Ba1 Sr4 Zn1 (P4/mmm) by DFT (r2SCAN) -> reflectance at 450 nm 43 %, reflectance at 550 nm 63 %, reflectance at 633 nm 66 %, reflectance at 650 nm 65 %
Mo1 Nb1 Rh1 Ti1 (P4mm) by DFT (r2SCAN) -> reflectance at 450 nm 58 %, reflectance at 550 nm 64 %, reflectance at 633 nm 68 %, reflectance at 650 nm 68 %
ordered Y3CTe0.5S1.5 (C2/m) by DFT (r2SCAN) -> reflectance at 450 nm 26 %, reflectance at 550 nm 24 %, reflectance at 633 nm 25 %, reflectance at 650 nm 24 %
Ag2 F7 K3 (Ccce) by DFT (r2SCAN) -> reflectance at 450 nm 1 %, reflectance at 550 nm 46 %, reflectance at 633 nm 70 %, reflectance at 650 nm 71 %
Ni5 Ru1 Zn6 (Cmmm) by DFT (r2SCAN) -> reflectance at 450 nm 50 %, reflectance at 550 nm 58 %, reflectance at 633 nm 59 %, reflectance at 650 nm 59 %
Ba1 S8 Zr4 (R-3m) by r2SCAN+rVV10 -> reflectance at 450 nm 35 %, reflectance at 550 nm 25 %, reflectance at 633 nm 17 %, reflectance at 650 nm 16 %
Au2 Bi1 Pd6 (C2/m) by DFT (r2SCAN) -> reflectance at 450 nm 57 %, reflectance at 550 nm 64 %, reflectance at 633 nm 67 %, reflectance at 650 nm 68 %
Al1 Ge1 Pt4 Sc2 (Amm2) by DFT (r2SCAN) -> reflectance at 450 nm 47 %, reflectance at 550 nm 50 %, reflectance at 633 nm 50 %, reflectance at 650 nm 50 %
CaMgSb2 (Pnma) by r2SCAN+rVV10 -> reflectance at 450 nm 42 %, reflectance at 550 nm 35 %, reflectance at 633 nm 39 %, reflectance at 650 nm 41 %
Al1 Hf2 Ti1 (Pmma) by DFT (r2SCAN) -> reflectance at 450 nm 51 %, reflectance at 550 nm 56 %, reflectance at 633 nm 58 %, reflectance at 650 nm 59 %
Al1 Bi2 Sc6 (P-62m) by DFT (r2SCAN) -> reflectance at 450 nm 40 %, reflectance at 550 nm 40 %, reflectance at 633 nm 49 %, reflectance at 650 nm 50 %
Ge1 Mg2 Pt3 (P6_3/mmc) by DFT (r2SCAN) -> reflectance at 450 nm 44 %, reflectance at 550 nm 60 %, reflectance at 633 nm 58 %, reflectance at 650 nm 58 %